Computed values

Formula & Symmetry & Case & Functional & Result \\
\hline
Cs4Au2SbAs & Amm2 & - & r²SCAN & wavenumber of the lowest-lying optical phonon at the Brillouin zone centre (negative if imaginary) 28.03 1/cm; average electronic part of the relative permittivity 6.348; mean long-wavelength refractive index 2.520 \\
CaTi3O & Cmcm & - & PBEsol & E_f -0.95 eV per atom \\
Janus SnSeS & P3m1 & N on S's site & r²SCAN+rVV10 with HSE06 band edges & zero-phonon line for hole capture in charge state -1 0.91 eV; Franck–Condon shift for hole capture at charge -1 0.48 eV; average vibrational quantum for hole capture by a center of charge -1 18 meV; Huang–Rhys factor S (lower bound, hole capture, q = -1) 26.5; classical NMP hole-capture barrier (initial charge state -1) 0.10 eV; peak emission energy E_em for hole capture at charge -1 (if radiative) 0.43 eV \\
MgHgSe2 & No. 156 & - & HSE06 + spin-orbit coupling & σ_a/τ (undoped, 600 K) 0.00017 ×10¹⁸ per Ω m s; σ_a/τ (undoped, 900 K) 0.0092 ×10¹⁸ per Ω m s; intrinsic σ/τ along c at 600 K 0.00011 ×10¹⁸ per Ω m s; intrinsic σ/τ along c at 900 K 0.0060 ×10¹⁸ per Ω m s \\